First-principles data

cubic perovskite AgNiF3 by r2SCAN+U → unit-cell volume 61.55 Å³, number of atoms in the cell 5
CaLaRhNi (Amm2) by r2SCAN → conventional cell volume 181.3 Å³, number of atoms in the cell 8
orthorhombic Cd2LaRh (Cmcm) by PBEsol → unit cell volume (Z = 4) 349.8 Å³
Cd3SeTe2 (Imm2) by SevenNet-l3i5 (machine-learned potential) → cell volume 410.3 Å³, number of atoms in the cell 12, volume per atom 34.19 Å³
monoclinic RbMo2SbO8 (P2/c) by r2SCAN+rVV10 → conventional cell volume (Z = 2) 380.2 Å³
hexagonal lanthanum fluoride selenide (P6_3/mmc) by PBEsol → unit-cell volume 122.8 Å³, number of atoms in the cell 6, volume per atom 20.47 Å³
rhombohedral Zr2Pt3Al (R-3m) by HSE12s+SOC → cell volume (hexagonal axes) 303.1 Å³, number of formula units Z 3
platinum by PBE → unit cell volume 62.47 Å³, number of atoms in the cell 4, volume per atom 15.62 Å³
SrNi2Zn3 (P6/mmm) by BLYP → unit cell volume (Z = 1) 105.5 Å³, volume per atom 17.59 Å³
monoclinic ZrO2 (P21/c) by rigid-ion Morse (force field) → unit cell volume (Z = 4) 141.6 Å³, volume per atom 11.80 Å³
orthorhombic MnCo5 (Cmmm) by r2SCAN → unit-cell volume (12 atoms) 135.8 Å³
tetragonal MnPd2PtNi4 (P4/mmm) by r2SCAN → volume of the conventional unit cell (Z = 1) 102.4 Å³
tetragonal TaRh2Al (P4/mmm) by vdW-DF3-opt1 → unit cell volume 57.45 Å³, number of formula units Z 1
Mn6ZnAlC2 (P4/mmm) by PBEsol → conventional cell volume (10 atoms) 107.8 Å³
rhombohedral sodium niobate (R3m) by r2SCAN → conventional cell volume (hexagonal axes) 186.9 Å³, number of atoms in the cell 15
cubic NaBi2TaO6 (Pa-3) by r2SCAN → conventional cell volume (Z = 4) 631.6 Å³
cubic CrOs2Be (Fm-3m) by r2SCAN → cell volume V (16 atoms) 192.5 Å³
rhombohedral SrHfF6 (R-3m) by r2SCAN+D3(BJ)-ATM → volume of the unit cell (hexagonal axes) 334.9 Å³, number of formula units Z 3, volume per atom 13.95 Å³
monoclinic Tl2PdAs4Se8 (Cm) by r2SCAN+rVV10 → volume of the conventional unit cell 814.5 Å³, number of formula units Z 2
orthorhombic Au3Ga3Bi2 (Pmm2) by PET-OMAD-S (machine-learned potential) → unit-cell volume (Z = 1) 186.6 Å³
trigonal Bi2CN2O2 (P-3m1) by MACE-MPA-0 (machine-learned potential) → cell volume (Z = 1) 111.2 Å³
monoclinic InGaO3 (Cm) by PBE → unit cell volume 254.2 Å³, number of formula units Z 4
BaHfSiO5 (C2/c) by PBEsol → volume of the conventional unit cell (32 atoms) 451.0 Å³
orthorhombic SrCaHf2O6 (Amm2) by SevenNet-0 (machine-learned potential) → unit-cell volume 264.7 Å³, number of formula units Z 2